Calculated properties

optPBE-vdW gives triclinic Mg<sub>2</sub>Au<sub>4</sub>Se<sub>3</sub>S<sub>5</sub> (space group P1) (remark: doubtful) a m<sub>h</sub>* (harmonic average over directions) of 1.202 m_0.
TASK gives trigonal BaAlGeH (space group P3m1) (ε_[0001] = +0.5%, uniaxial) a m<sub>h</sub>* (harmonic average over directions) of 1.038 m_0.
DFT (PBEsol) predicts that tetragonal AgCuAl<sub>2</sub>Te<sub>4</sub> (space group I-42m) has a m<sub>h</sub>* (harmonic average over directions) of 0.204 m_0, a G<sub>H</sub> of 20.55 GPa, a modulus of elasticity (Hill average) of 54.74 GPa, an elastic stiffness c11 of 71.58 GPa and an elastic stiffness c12 of 46.66 GPa.
DFT (PBEsol) predicts that In3GaTe2S2 (space group Pm) has a m<sub>h</sub>* (harmonic average over directions) of 0.604 m_0.
HISS gives monoclinic KRbLaYTeS<sub>3</sub> (space group Pm) a m<sub>h</sub>* (harmonic average over directions) of 0.553 m_0, a G<sub>H</sub> of 21.90 GPa, a modulus of elasticity (Hill average) of 54.83 GPa, a Γ-point frequency of the computational cell's topmost phonon branch of 255.0 cm^-1, a mixing enthalpy with respect to P2/m KRbLaYTe<sub>4</sub> and P2/m KRbLaYS<sub>4</sub> of 19.17 meV/atom and a Poisson's ratio (Hill) of 0.252.
HISS+SOC predicts that RbCsAg3AuSb2 (space group Cm) (remark: doubtful) has a m<sub>h</sub>* (harmonic average over directions) of 0.412 m_0.
r2SCAN+D4 gives monoclinic MgHgZn<sub>2</sub>Se<sub>2</sub>S<sub>2</sub> (space group Cm) a m<sub>h</sub>* (harmonic average over directions) of 0.512 m_0 and a mixing enthalpy with respect to Cm MgHgZn<sub>2</sub>Se<sub>4</sub> and Cm MgHgZn<sub>2</sub>S<sub>4</sub> of -0.082 meV/atom.
mBJ predicts that rhombohedral MgAl<sub>2</sub>PbO<sub>6</sub> (space group R3) has a m<sub>h</sub>* (harmonic average over directions) of 2.536 m_0.
DFT (LDA) gives rhombohedral CsRb<sub>2</sub>Au<sub>3</sub>As<sub>2</sub> (space group R-3m) a m<sub>h</sub>* (harmonic average over directions) of 0.285 m_0.
mBEEF gives MgCrO4 (space group I41/amd) a m<sub>h</sub>* (harmonic average over directions) of 3.498 m_0.
rVV10 gives triclinic C<sub>8</sub>H<sub>9</sub>NOS (space group P-1) (remark: doubtful) a m<sub>h</sub>* (harmonic average over directions) of 3.118 m_0.
DFT (r2SCAN) predicts that monoclinic CsLiCdO<sub>2</sub> (space group C2/m) has a m<sub>h</sub>* (harmonic average over directions) of 1.656 m_0.
rVV10 gives orthorhombic C<sub>4</sub>H<sub>6</sub>S<sub>2</sub> (space group Fdd2) (remark: doubtful) a m<sub>h</sub>* (harmonic average over directions) of 4.704 m_0.
GFN1-xTB (tight binding) gives orthorhombic B<sub>4</sub>PAs<sub>2</sub>Sb (space group Pmm2) a m<sub>h</sub>* (harmonic average over directions) of 0.195 m_0, a G<sub>H</sub> of 114.3 GPa, a modulus of elasticity (Hill average) of 273.1 GPa, a Poisson's ratio (Hill) of 0.194 and an estimated Vickers hardness (empirical correlation) of 17.27 GPa.
HSE06+D3(BJ) predicts that C16H12N2O8PtS4 (space group P-1) (at 8 GPa) (remark: doubtful) has a m<sub>h</sub>* (harmonic average over directions) of 4.508 m_0.
DFT (PBEsol) gives monoclinic InAl<sub>5</sub>As<sub>5</sub>Sb (space group Cm) a m<sub>h</sub>* (harmonic average over directions) of 0.193 m_0.
HLE17 predicts that SrCuN (space group P42/mmc) has a m<sub>h</sub>* (harmonic average over directions) of 1.220 m_0.
vdW-DF-cx gives rhombohedral Al<sub>5</sub>PAsSb<sub>3</sub> (space group R3m) a m<sub>h</sub>* (harmonic average over directions) of 0.216 m_0.
TASK gives trigonal BaSrAg<sub>2</sub>Sb<sub>2</sub> (space group P-3m1) a m<sub>h</sub>* (harmonic average over directions) of 0.111 m_0.
WC gives triclinic K<sub>2</sub>Bi<sub>2</sub>O<sub>5</sub> (space group P1) (remark: doubtful) a m<sub>h</sub>* (harmonic average over directions) of 3.344 m_0.
BEEF-vdW gives trigonal Hf<sub>2</sub>TeSe<sub>6</sub> (space group P-31m) a m<sub>h</sub>* (harmonic average over directions) of 0.756 m_0.
DFT (LDA) predicts that CO2 (space group Pnma) has a m<sub>h</sub>* (harmonic average over directions) of 4.197 m_0.
DFT (PBEsol) gives monoclinic Ag<sub>2</sub>CdSiS<sub>2</sub>Se<sub>2</sub> (space group C2) (ε_[010] = +0.8%, uniaxial) a m<sub>h</sub>* (harmonic average over directions) of 1.008 m_0, a strain energy of 0.124 meV/atom and a longitudinal stress in uniaxial tension (+) or compression (−) of 0.238 GPa.